{"formula": "monoclinic CsLaSiSe4", "sg": "P21", "xc": "r2SCAN+rVV10 shifted to the HSE06 gap", "589 nm refractive index for polarization 31° off the c-axis": 2.35, "refractive index for 589 nm light polarised parallel to the b-axis": 2.43, "index of refraction at 11° to the a-axis for a wavelength of 589 nm": 2.47}
{"formula": "orthorhombic K2MgBeAs2", "sg": "Ibam", "xc": "r²SCAN", "electron effective mass [m₀]": 0.22}
{"formula": "4H-SiC", "sg": "P63mc", "case": "B substituting for C adjacent to vanadium substituting for Si", "xc": "r²SCAN", "pairing energy ((B_C-V_Si)^{0} from B_C^{-1} + V_Si^{+1}, positive = bound) [eV]": 0.92, "pairing energy ((B_C-V_Si)^{-1} from B_C^{-1} + V_Si^{0}, positive = bound) [eV]": 0.00, "pairing energy ((B_C-V_Si)^{-2} from B_C^{-1} + V_Si^{-1}, positive = bound) [eV]": -0.84}
{"formula": "cubic Ca3Rh4Ga4", "sg": "I-43m", "xc": "r²SCAN", "bare plasma frequency ωpl [eV]": 1.83, "root-mean-square Fermi velocity [×10⁵ m/s]": 3.00, "λ × ρ0 [×10⁻¹⁶ Ω m²]": 48.5}
{"formula": "alpha-quartz GeO2", "case": "Hf_Ge-Va_Ge complex", "xc": "HSE06", "remark": "v_Ge can rearrange into a lower defect", "pairing energy ((Hf_Ge-Va_Ge)^{0} from Hf_Ge^{0} + Va_Ge^{0}, positive = bound) [eV]": 2.01, "pairing energy ((Hf_Ge-Va_Ge)^{-1} from Hf_Ge^{0} + Va_Ge^{-1}, positive = bound) [eV]": 2.72}
{"formula": "La6FeIn2", "sg": "I4/mmm", "xc": "r²SCAN", "C11 [GPa]": 69.0, "C12 [GPa]": 19.0, "C13 [GPa]": 22.3, "C33 [GPa]": 54.4, "C44 [GPa]": 22.6, "C66 [GPa]": 15.0}
{"formula": "hexagonal HfTe", "sg": "P63mc", "xc": "PBEsol", "remark": "doubtful: the k-mesh, or the interpolation on it, may be too coarse", "D(E) averaged from about 0.2 eV below to about 0.2 eV above EF [states/eV per atom]": 0.644, "avg. Fermi velocity vF [10⁵ m/s]": 1.686}
{"formula": "orthorhombic Eu2RhCuIn4", "sg": "Amm2", "xc": "r²SCAN", "μ_0M_s [T]": 0.90, "spin polarisation P(EF) [%]": 41}